{"formula": "BaPdAl", "sg": "Pbcm", "xc": "DFT-r2SCAN", "interband ε_2 at 3 eV": 8.6, "interband ε_2 at 5 eV": 4.8}
{"formula": "AgTa4Se6S2", "sg": "C2/m", "xc": "r2SCAN+rVV10", "interband ε_2 at 0.5 eV": 24, "interband ε_2 at 0.75 eV": 5.5, "interband ε_2 at 1 eV": 4.3, "interband ε_2 at 1.25 eV": 4.3, "interband ε_2 at 1.5 eV": 1.8, "interband ε_2 at 2 eV": 3.6}
{"formula": "BaRhCuSb2", "sg": "P4/nmm", "xc": "DFT-r2SCAN", "interband ε_2 at 3 eV": 8.4, "interband ε_2 at 5 eV": 8.5}
{"formula": "FeNi", "sg": "P-6m2", "xc": "DFT-r2SCAN", "interband ε_2 at 0.5 eV": 34, "interband ε_2 at 0.75 eV": 40, "interband ε_2 at 1 eV": 30, "interband ε_2 at 1.25 eV": 33, "interband ε_2 at 1.5 eV": 34, "interband ε_2 at 2 eV": 19}
{"formula": "Y4AlTeSe2", "sg": "P2/m", "xc": "r2SCAN+rVV10", "interband ε_2 at 3 eV": 5.8, "interband ε_2 at 5 eV": 7.1}
{"formula": "Sc3Sb2Se", "sg": "Immm", "xc": "DFT-r2SCAN", "interband ε_2 at 0.5 eV": 6.9, "interband ε_2 at 0.75 eV": 4.9, "interband ε_2 at 1 eV": 6.7, "interband ε_2 at 1.25 eV": 8.2, "interband ε_2 at 1.5 eV": 9.3, "interband ε_2 at 2 eV": 11}
{"formula": "Rh5PtGa6", "sg": "Immm", "xc": "DFT-r2SCAN", "interband ε_2 at 3 eV": 13, "interband ε_2 at 5 eV": 5.9}
{"formula": "BaNiCuSi", "sg": "P6_3mc", "xc": "DFT-r2SCAN", "interband ε_2 at 3 eV": 5.9, "interband ε_2 at 5 eV": 5.1}